Simulation summary

Formula	Space group	Method	Magnetocrystalline anisotropy (MCA) [meV per magnetic atom]	μ₀H_K [T]	Hardness parameter κ	Theoretical maximum energy product [kJ/m³]	Magnetic polarization J (spin only) [T]
hexagonal TiMnSi	P-62m, No. 189	r2SCAN + spin-orbit coupling	0.028	0.39	0.54	90	0.67